Computed values

Formula & Symmetry & Case & Method & Lowest plasmon energy (best-conducting or mean polarization) [eV] \\
\hline
GaO$_{6}$Sb$_{2}$ & P4$_{2}$/mnm, #136 & - & r2SCAN, for the best-conducting or the mean polarisation & 1.48 \\
LiSn2 & I41/amd & - & r2SCAN, for the best-conducting or the mean polarisation & 13.34 \\
CdP$_{4}$Sn$_{5}$ & I4/m, #87 & wavelength: 532, thickness: 10 & PBEsol, for the best-conducting or the mean polarisation & 15.26 \\
MoTc$_{2}$Zr & Fm$\bar{3}$m, #225 & - & r2SCAN, for the best-conducting or the mean polarisation & 11.01 \\
CaPPt$_{3}$ & P4/nmm, #129 & - & r2SCAN+rVV10, for the best-conducting or the mean polarisation & 13.78 \\
HfLuN$_{2}$ & R$\bar{3}$m, #166 & - & r2SCAN, for the best-conducting or the mean polarisation & 2.55 \\
LuCoC & P42/mmc & - & r2SCAN, for the best-conducting or the mean polarisation & 17.53 \\
LuRh3C & Pm-3m & - & r2SCAN, for the best-conducting or the mean polarisation & 8.02 \\